Computed values

1. aluminum tantalate (I4$_1$md), temperature: 300, grain: 20, mass of: Al, mass: 10.8: Boltzmann equation in the hybrid HSE06, with Al's mass set to 10.8 off-diagonal share of the phonon thermal conductivity at 300 K in an HSE06 BTE calculation with the mass of one atomic species changed 4.28 %, Γ$_{4ph}$/Γ$_{total}$ of heat-carrying modes (300 K, BTE, HSE06, modified mass for one element) 5.1 %, MFP above which phonons carry half of the heat at 300 K (HSE06 Boltzmann transport, mass of one element altered) 46.4 nm, κ$_{lat}$(300 K) along the a axis from the BTE with HSE06 force constants and mass substitution on one element 12.79 W m⁻¹ K⁻¹, b-axis lattice thermal conductivity κ$_{lat}$ at 300 K with mass substitution on one element (HSE06, phonon BTE) 12.79 W m⁻¹ K⁻¹, κ$_{ph}$ parallel to c at 300 K from the Peierls–Boltzmann equation at the HSE06 level, with one element assigned a different mass 11.90 W m⁻¹ K⁻¹
2. Mg$_2$ZnO$_3$ (P-3m1), temperature: 300, mass of: Zn, mass: 24.3: Boltzmann equation in the hybrid HSE06, with Zn's mass set to 24.3 off-diagonal share of the phonon thermal conductivity at 300 K in an HSE06 BTE calculation with the mass of one atomic species changed 3.00 %, Γ$_{4ph}$/Γ$_{total}$ of heat-carrying modes (300 K, BTE, HSE06, modified mass for one element) 11.0 %, MFP above which phonons carry half of the heat at 300 K (HSE06 Boltzmann transport, mass of one element altered) 21.2 nm, κ$_{lat}$(300 K) along the a axis from the BTE with HSE06 force constants and mass substitution on one element 24.69 W m⁻¹ K⁻¹, b-axis lattice thermal conductivity κ$_{lat}$ at 300 K with mass substitution on one element (HSE06, phonon BTE) 24.69 W m⁻¹ K⁻¹, κ$_{ph}$ parallel to c at 300 K from the Peierls–Boltzmann equation at the HSE06 level, with one element assigned a different mass 20.86 W m⁻¹ K⁻¹